Simulation summary

r²SCAN+rVV10 gives orthorhombic In10IrS10 (Pbam) a partial DOS of In 5s states at EF per eV and In atom of 0.027, a partial DOS of In 5p states at EF per eV and In atom of 0.025, a partial DOS of Ir 5d states at EF per eV and Ir atom of 0.012 and a partial DOS of S 3p states at EF per eV and S atom of 0.038.